Calculated properties

Within PBEsol, Pd3ZnO6 (Cmmm) is found to have a cell volume V (20 atoms) of 217.2 Å³. Within LDA, white tin (Sn) is found to have a unit cell volume (4 atoms) of 104.3 Å³ and a volume per atom of 26.08 Å³. Within r2SCAN+SOC, BaAuPb3 (I4mm) is found to have a conventional cell volume of 316.6 Å³ and a number of formula units Z of 2. Within WC, BaS2 (C2/c) is found to have a unit cell volume (Z = 4) of 342.3 Å³. Within PET-OMat-S (machine-learned potential), Cs2PtAuO6 (Fm-3m) is found to have a cell volume V of 633.7 Å³ and a number of formula units Z of 4. Within PBE, HfSnSe4 (Cmmm) is found to have a volume of the unit cell of 330.2 Å³, a number of atoms in the cell of 12 and a volume per atom of 27.51 Å³. Within rev-vdW-DF2, Ga2SeS (Cm) is found to have a unit cell volume of 184.0 Å³, a number of formula units Z of 2 and a volume per atom of 23.00 Å³. Within HSE06, BaPtAl3 (I4mm) is found to have a conventional cell volume (10 atoms) of 221.7 Å³. Within PBEsol, K2CdSnS4 (C2) is found to have a volume of the conventional unit cell (Z = 2) of 447.6 Å³ and a volume per atom of 27.97 Å³. L12 LaPd3 (Pm-3m) was studied in PBE, where its volume of the unit cell equals 75.70 Å³ and its number of formula units Z equals 1. SnGe2O6 (C2/c) was studied in PBEsol, where its unit cell volume (Z = 4) equals 484.5 Å³. CsKLaBiTe4 (P2/m) was studied in r2SCAN, where its cell volume V (Z = 1) equals 329.5 Å³. Within revPBE+D3(BJ), AuBiSe2 (R-3m) is found to have a unit cell volume (hexagonal axes, 12 atoms) of 278.4 Å³. Within SevenNet-0 (machine-learned potential), InGaPSb (R3m) is found to have a volume of the conventional unit cell (hexagonal axes) of 677.2 Å³, a number of formula units Z of 6 and a volume per atom of 28.22 Å³. ZrSnS3Se (P3m1) was studied in SevenNet-l3i5+D3(BJ) (machine-learned potential), where its volume of the conventional unit cell equals 138.1 Å³ and its number of formula units Z equals 1. Ti4Ge3O (Cmmm) was studied in HSE06, where its cell volume V (Z = 2) equals 247.1 Å³ and its volume per atom equals 15.44 Å³. Pt2Ti2GeSi3 (Pm) was studied in PBEsol, where its unit cell volume equals 121.2 Å³ and its number of atoms in the cell equals 8. Bi2BeO4 (Fddd) was studied in B3LYP, where its unit cell volume (Z = 8) equals 789.0 Å³. Within BEEF-vdW, Ca3MgAg2 (P4/mmm) is found to have a conventional cell volume of 170.2 Å³ and a number of formula units Z of 1. Within LDA, NiB (Cmcm) is found to have a unit cell volume (8 atoms) of 61.28 Å³. TiPt2Si6 (P-3m1) was studied in PBEsol, where its conventional cell volume (Z = 1) equals 143.5 Å³. Within r2SCAN+D4, MoAs2O7 (P21/c) is found to have a volume of the unit cell (40 atoms) of 563.6 Å³. Within PBE, Cs2ZrCl3I3 (R3m) is found to have a unit-cell volume (hexagonal axes) of 1162 Å³ and a number of formula units Z of 3. Ta4CuAg3Al4 (P2/m) was studied in EAM (force field) (remark: doubtful: it relaxed to a cell whose proportions differ from the given one's by over 8%), where its volume of the conventional unit cell equals 202.7 Å³, its number of atoms in the cell equals 12 and its volume per atom equals 16.89 Å³. Ti4InC2As (P-6m2) was studied in r2SCAN, where its unit cell volume equals 113.3 Å³ and its number of formula units Z equals 1. Within r2SCAN, Nb (Im-3m) is found to have a unit-cell volume (2 atoms) of 35.99 Å³. Within HSE06, In4Al3N7 (R3m) is found to have a volume of the conventional unit cell (hexagonal axes, 42 atoms) of 446.9 Å³. Within r2SCAN+rVV10, MgHgCd2Se4 (I-42m) is found to have a volume of the unit cell of 446.4 Å³ and a number of formula units Z of 2. Within HSE06, La2BeGeO6 (Fm-3m) is found to have a unit cell volume (40 atoms) of 422.4 Å³. Within r2SCAN, ThPt6B2 (P6/mmm) is found to have a cell volume V (9 atoms) of 150.9 Å³. Within PET-OMat-S (machine-learned potential), HfTiMoPd (P4mm) is found to have a conventional cell volume (4 atoms) of 68.25 Å³. Within vdW-DF, ZrS2 (R-3m) is found to have a volume of the conventional unit cell (hexagonal axes) of 226.5 Å³, a number of formula units Z of 3 and a volume per atom of 25.17 Å³.